{"formula": "Au1 Cr1 Pd14", "sg": "P4/mmm, No. 123", "xc": "r²SCAN", "magnetic moment per formula unit [μB]": 0.20}
{"formula": "Sr2MnZrO6", "sg": "Fm-3m", "xc": "r2SCAN+U", "total spin moment [μB per formula unit]": 0.00}
{"formula": "La1 N3 V1", "sg": "P1, No. 1", "xc": "r²SCAN", "net magnetic moment [μB per formula unit]": 0.00}
{"formula": "B4 Mn1 V1", "sg": "Pmmm, No. 47", "xc": "LDA", "remark": "another spin order may be lower", "magnetic moment per formula unit [μB]": 1.44}
{"formula": "Sc4Ag", "sg": "C2/m", "xc": "r²SCAN", "total spin moment per formula unit [μB]": 0.41}
{"formula": "Nb4 O5 Ti1", "sg": "P4/mmm, No. 123", "xc": "GGA-PBEsol", "net magnetic moment [μB per formula unit]": 0.00}
{"formula": "Br1 Cr1 O1", "sg": "Pmmn, No. 59", "xc": "r2SCAN+U", "remark": "the magnetic order is undecided", "total magnetic moment [μB per formula unit]": 3.0}
{"formula": "Cu1 F6 Zr1", "sg": "P-1, No. 2", "xc": "LDA (VWN)", "total spin moment [μB per formula unit]": 0.00}
{"formula": "BaTaF6", "sg": "R-3", "xc": "r²SCAN", "net magnetic moment [μB/formula unit]": 0.00}
{"formula": "As1 Cr2", "sg": "P4/nmm, No. 129", "xc": "TASK", "remark": "other calculations of this phase find no net moment", "magnetic moment per formula unit [μB]": 5.24}
{"formula": "Cr1 Na1 O6 S1", "sg": "Ama2, No. 40", "xc": "r2SCAN+U", "magnetic moment [μB per formula unit]": 0.00}
{"formula": "Ba3 Ca1", "sg": "P6₃/mmc, No. 194", "xc": "r²SCAN", "remark": "the magnetic order is undecided", "magnetic moment [μB/formula unit]": 0.17}
{"formula": "LaNi2AsN", "sg": "Cmcm", "xc": "r²SCAN", "net moment [μB/formula unit]": 0.00}
{"formula": "La1 O8 Tl1 W2", "sg": "P2, No. 3", "xc": "r²SCAN", "magnetic moment [μB per formula unit]": 0.00}
{"formula": "Ag1 F6 Fe1 Rh1", "sg": "P4₂nm, No. 102", "xc": "r²SCAN", "remark": "another spin order may be lower", "total magnetic moment [μB/formula unit]": 4.00}
{"formula": "CrAs", "sg": "Pnma", "xc": "r²SCAN", "remark": "other calculations of this phase find no net moment", "net magnetic moment [μB per formula unit]": 2.90}
{"formula": "Fe1 Si3 Y2", "sg": "P6₃/mmc, No. 194", "xc": "GGA-PBE", "net magnetic moment [μB per formula unit]": 0.00}
{"formula": "Al1 Li1 Te2", "sg": "I-42d, No. 122", "xc": "HSEsol", "magnetic moment per formula unit [μB]": 0.00}
{"formula": "Hf4 Ni1 Si1", "sg": "P4/mcc, No. 124", "xc": "r²SCAN", "remark": "the magnetic order is undecided", "magnetic moment [μB/formula unit]": 0.43}
{"formula": "SbOCl", "sg": "Ama2", "xc": "r2SCAN+D4", "magnetic moment [μB/formula unit]": 0.00}
{"formula": "F6 Li1 Pd1 Rh1", "sg": "R3, No. 146", "xc": "GGA-PBE", "total spin moment [μB/formula unit]": 2.00}
{"formula": "Cu3 Ni4", "sg": "I4/mmm, No. 139", "xc": "GGA-PBEsol", "remark": "other calculations of this phase find no net moment", "net magnetic moment [μB per formula unit]": 1.51}
{"formula": "Al1 Li1 Pt2", "sg": "Fm-3m, No. 225", "xc": "r²SCAN", "net moment [μB/formula unit]": 0.00}
{"formula": "Fe4 Li1 Mn1 O8", "sg": "C2/m, No. 12", "xc": "r2SCAN+U", "net magnetic moment [μB/formula unit]": 4.00}
{"formula": "Ir1 Pt1 Sc2", "sg": "Fm-3m, No. 225", "xc": "GGA-PBE", "total magnetic moment [μB per formula unit]": 0.00}
{"formula": "Mg4Mn5V6O24", "sg": "I-4", "xc": "r2SCAN+U", "net magnetisation per formula unit [μ_B]": 5.00}
{"formula": "Hf2Ru3Si", "sg": "P63/mmc", "xc": "r²SCAN", "magnetic moment [μB/formula unit]": 0.00}
{"formula": "Bi1 Cs1 F2 O1", "sg": "Pnma, No. 62", "xc": "r²SCAN", "net magnetisation per formula unit [μ_B]": 0.00}
{"formula": "Ru1 Si3 Th1", "sg": "I4mm, No. 107", "xc": "r²SCAN", "net moment [μB/formula unit]": 0.00}
{"formula": "RuPdGe", "sg": "P4/nmm", "xc": "GGA-PBEsol", "remark": "doubtful", "total spin moment [μB per formula unit]": 0.30}
{"formula": "Ba2 O4 V1", "sg": "I4/mmm, No. 139", "xc": "r²SCAN", "total spin moment per formula unit [μB]": 0.00}
{"formula": "GdReO4Br2", "sg": "Cmcm", "xc": "r2SCAN+rVV10", "remark": "the magnetic order is undecided", "magnetic moment [μB per formula unit]": 0.00}